{"compound": "V-Cr-Au compound V₃Cr₂Au", "space_group": "#123", "method": "DFT-r2SCAN", "mean interband ε2 from 800 to 2500 nm": 36}
{"compound": "Sc-Zr-Ti-Ag compound Sc₂ZrTiAg₈", "space_group": "#139", "method": "DFT-HSE06", "volume [Å³ per atom]": 18}